According to LDA, Sc₆GaC₂Bi in P4/mmm has a conventional cell volume of 172.9 Å³, a number of atoms in the cell of 10 and a volume per atom of 17.29 Å³.
According to r2SCAN, Ta₂Ti₂Cu₃ in P3m1 has a conventional cell volume of 102.9 Å³ and a number of formula units Z of 1.
According to r²SCAN+rVV10, As₂S₅ in Fdd2 has a conventional cell volume (56 atoms) of 1542 Å³.
According to GAM, TiNi2Al in Fm-3m has a conventional cell volume (Z = 4) of 205.2 Å³.
According to PET-OMat-S (machine-learned potential), Cd₄S₃O in P4̄3m has a conventional cell volume of 188.6 Å³, a number of atoms in the cell of 8 and a volume per atom of 23.57 Å³.
According to r²SCAN+D3(BJ), NbSi2 in Cmcm has a conventional cell volume of 177.0 Å³ and a number of formula units Z of 4.
At the r2SCAN level, β-quartz GeO₂ shows a conventional cell volume of 147.0 Å³ and a number of formula units Z of 3.
At the r2SCAN level, NbFePt6 in P4/mmm shows a conventional cell volume of 121.4 Å³ and a number of atoms in the cell of 8.
According to r²SCAN+rVV10, monazite-type CaSO₄ has a conventional cell volume (Z = 4) of 302.2 Å³.
At the r2SCAN level, BaPb(CO₃)₂ in Pm shows a conventional cell volume of 148.7 Å³, a number of atoms in the cell of 10 and a volume per atom of 14.87 Å³.
At the PBEsol level, ordered Sc₂Te₂.₅S₀.₅ in P1̄ shows a conventional cell volume (10 atoms) of 267.9 Å³.
According to SOGGA, ZnTe in P6₄22 has a conventional cell volume (6 atoms) of 148.4 Å³.
At the optPBE-vdW level, Ti₄RuPt in P4/mmm shows a conventional cell volume (6 atoms) of 94.44 Å³.
According to rVV10, Th₂Se₅ in Pbcn has a conventional cell volume (Z = 4) of 717.9 Å³ and a volume per atom of 25.64 Å³.
According to r²SCAN+rVV10, MoO₃ in Ima2 has a conventional cell volume (Z = 4) of 214.6 Å³.
According to r2SCAN, PbCd₂HfO₆ in R3 has a conventional cell volume (hexagonal axes) of 407.4 Å³ and a number of formula units Z of 3.
According to PET-OMAD-S (machine-learned potential), wurtzite BP in P63mc has a conventional cell volume of 46.22 Å³ and a number of atoms in the cell of 4.
According to r2SCAN, Hf₆C₂ON₃ in C2/m has a conventional cell volume of 287.0 Å³ and a number of formula units Z of 2.
According to r²SCAN+rVV10, Hg2Ta3Se6 in P-3m1 has a conventional cell volume of 252.7 Å³, a number of formula units Z of 1 and a volume per atom of 22.97 Å³.
At the r2SCAN level, VCo₂Ni₃ in Cm (remark: doubtful) shows a conventional cell volume of 131.1 Å³ and a number of formula units Z of 2.
According to revPBE, RbY(TeO₃)₂ in Pnma has a conventional cell volume (Z = 4) of 836.8 Å³.
At the HSEsol level, FeS in P63/mmc shows a conventional cell volume (4 atoms) of 50.24 Å³.
At the PET-MAD-S 1.6 (machine-learned potential) level, Ta₄Al₃ in P6/mmm shows a conventional cell volume (7 atoms) of 115.2 Å³.
At the PBEsol level, Ga4Al2N3P3 in P3m1 shows a conventional cell volume of 184.1 Å³ and a number of atoms in the cell of 12.
At the PET-OMAD-S (machine-learned potential) level, NaLi2V3O6 in Cm shows a conventional cell volume of 206.4 Å³, a number of atoms in the cell of 24 and a volume per atom of 8.598 Å³.
According to r2SCAN, ScZr₅ in Cm has a conventional cell volume (12 atoms) of 282.7 Å³.
At the SevenNet-0 (machine-learned potential) level, Ti4Ga3 in Cmmm shows a conventional cell volume of 230.6 Å³ and a number of formula units Z of 2.
At the r2SCAN level, Pb2Ge3 in C2/m shows a conventional cell volume of 595.3 Å³, a number of formula units Z of 4 and a volume per atom of 29.77 Å³.
At the rVV10 level, TaMn₂S₆ in C2/m shows a conventional cell volume (18 atoms) of 338.0 Å³ and a volume per atom of 18.78 Å³.
At the PET-OMAD-S (machine-learned potential) level, CuNb₂S₅O in P1 shows a conventional cell volume of 182.8 Å³ and a number of atoms in the cell of 9.
At the PET-OMat-S (machine-learned potential) level, TiNiB in Cmcm shows a conventional cell volume (Z = 4) of 126.7 Å³ and a volume per atom of 10.56 Å³.
According to r2SCAN, Ir₃Rh₃Al₂ in Pmmm has a conventional cell volume of 110.9 Å³, a number of formula units Z of 1 and a volume per atom of 13.87 Å³.